{"formula": "Ruddlesden-Popper Ba2SnO4", "sg": "I4/mmm", "xc": "MACE-MPA-0 (machine-learned potential)", "unit cell volume [Å³]": 238.2, "number of formula units Z": 2}
{"formula": "tetragonal K2CsOCl", "sg": "P4/mbm, No. 127", "xc": "r²SCAN", "cell volume V (Z = 2) [Å³]": 298.2}
{"formula": "Tl2MnCr3F12", "sg": "R-3m", "xc": "r²SCAN+U", "cell volume (hexagonal axes, Z = 3) [Å³]": 875.9, "volume per atom [Å³]": 16.22}
{"formula": "monoclinic SbIn3O6", "sg": "P2_1/m, No. 11", "xc": "SevenNet-l3i5+D3(BJ) (machine-learned potential)", "cell volume [Å³]": 261.6, "number of formula units Z": 2}
{"formula": "tetragonal KRb4F5", "sg": "I4/m, No. 87", "xc": "GGA-PBEsol", "cell volume (20 atoms) [Å³]": 428.1}
{"formula": "tetragonal CuNdSi", "sg": "P4/nmm, No. 129", "xc": "r²SCAN", "volume of the unit cell (Z = 2) [Å³]": 119.9}
{"formula": "Ti5Li3", "sg": "P4/mmm", "xc": "r²SCAN", "volume of the conventional unit cell (Z = 1) [Å³]": 145.5}
{"formula": "triclinic NpAuBi2O8", "sg": "P-1, No. 2", "xc": "r²SCAN", "cell volume V (Z = 1) [Å³]": 178.7}
{"formula": "NdAgSn", "sg": "P63mc", "xc": "r²SCAN", "cell volume [Å³]": 156.9, "number of formula units Z": 2, "volume per atom [Å³]": 26.14}
{"formula": "A-type yttrium(III) oxide", "xc": "BEEF-vdW", "unit cell volume [Å³]": 69.56, "number of atoms in the cell": 5, "volume per atom [Å³]": 13.91}
{"formula": "tetragonal Zn2SrSiAs", "sg": "I4mm, No. 107", "xc": "HSE", "unit cell volume [Å³]": 205.4, "number of formula units Z": 2}
{"formula": "orthorhombic PtCoZr2", "sg": "Pmc2_1, No. 26", "xc": "SG4", "unit cell volume (Z = 2) [Å³]": 138.4}
{"formula": "monoclinic In3Nb2Ti4", "sg": "C2/m, No. 12", "xc": "r²SCAN", "unit-cell volume (Z = 2) [Å³]": 339.7}
{"formula": "monoclinic silver(I) nitrate (AgNO3)", "sg": "P2_1/m, No. 11", "xc": "r²SCAN+rVV10", "unit cell volume (Z = 2) [Å³]": 117.0, "volume per atom [Å³]": 11.70}
{"formula": "tetragonal ULi4O5", "sg": "I4/m, No. 87", "xc": "r²SCAN", "unit-cell volume [Å³]": 198.8, "number of atoms in the cell": 20}
{"formula": "CoNiCu", "sg": "I4mm", "xc": "SCAN", "volume of the conventional unit cell (Z = 2) [Å³]": 64.43}
{"formula": "triclinic SnGeF6", "sg": "P1, No. 1", "xc": "r²SCAN+rVV10", "unit cell volume [Å³]": 102.2, "number of atoms in the cell": 8}
{"formula": "hexagonal Co7Ru", "sg": "P-6m2, No. 187", "xc": "r²SCAN", "unit-cell volume (8 atoms) [Å³]": 89.21, "volume per atom [Å³]": 11.15}
{"formula": "orthorhombic VTaIn2O8", "sg": "Amm2, No. 38", "xc": "GGA-PBEsol", "conventional cell volume [Å³]": 340.5, "number of formula units Z": 2, "volume per atom [Å³]": 14.19}
{"formula": "triclinic HgLi2Cl3I", "sg": "P1, No. 1", "xc": "GGA-PBEsol", "unit-cell volume (7 atoms) [Å³]": 191.1, "volume per atom [Å³]": 27.30}
{"formula": "CsKNa2Te2", "sg": "I-4m2", "xc": "r²SCAN", "unit-cell volume [Å³]": 1825, "number of atoms in the cell": 48}
{"formula": "trigonal B3AlP2Sb2", "sg": "P3m1, No. 156", "xc": "r²SCAN", "unit cell volume [Å³]": 136.9, "number of formula units Z": 1}
{"formula": "monoclinic Hf4Sc10CsTe24", "sg": "C2/m, No. 12", "xc": "r²SCAN+rVV10", "conventional cell volume (78 atoms) [Å³]": 2620}
{"formula": "rhombohedral InKF3", "sg": "R3, No. 146", "xc": "r²SCAN", "cell volume V (hexagonal axes) [Å³]": 567.4, "number of atoms in the cell": 30}